[DFT-r2SCAN] CeIrSi2 (space group Cmcm): average partial charge on cerium by Bader partitioning = 1.56 e, average partial charge on iridium by Bader partitioning = -2.18 e, average partial charge on silicon by Bader partitioning = 0.31 e
[DFT-r2SCAN] BaRhSn (space group P4/nmm): average partial charge on barium by Bader partitioning = 1.11 e, average partial charge on rhodium by Bader partitioning = -0.79 e, average partial charge on tin by Bader partitioning = -0.32 e
[DFT-r2SCAN] N8O6P6Ra3 (space group P-3): average partial charge on radium by Bader partitioning = 1.70 e, average partial charge on phosphorus by Bader partitioning = 3.69 e, average partial charge on oxygen by Bader partitioning = -1.59 e, average partial charge on nitrogen by Bader partitioning = -2.21 e
[DFT-r2SCAN] B2Co7Sc3 (space group R-3m): average partial charge on scandium by Bader partitioning = 1.53 e, average partial charge on cobalt by Bader partitioning = -0.51 e, average partial charge on boron by Bader partitioning = -0.51 e
[DFT-r2SCAN] CaMoP2Ru (space group I-4m2): average partial charge on calcium by Bader partitioning = 1.40 e, average partial charge on molybdenum by Bader partitioning = 0.52 e, average partial charge on ruthenium by Bader partitioning = -0.36 e, average partial charge on phosphorus by Bader partitioning = -0.78 e
[DFT-r2SCAN] CaZnGe (space group P63/mmc): average partial charge on calcium by Bader partitioning = 1.42 e, average partial charge on zinc by Bader partitioning = -0.19 e, average partial charge on germanium by Bader partitioning = -1.23 e
[DFT-r2SCAN] AlLaO3 (space group P-1): average partial charge on lanthanum by Bader partitioning = 2.19 e, average partial charge on aluminum by Bader partitioning = 2.56 e, average partial charge on oxygen by Bader partitioning = -1.58 e
[r2SCAN+rVV10] C10H6Cl6N2Zn (space group P-4b2): average partial charge on zinc by Bader partitioning = 1.25 e, average partial charge on carbon by Bader partitioning = 0.27 e, average partial charge on nitrogen by Bader partitioning = -1.32 e, average partial charge on hydrogen by Bader partitioning = 0.14 e, average partial charge on chlorine by Bader partitioning = -0.37 e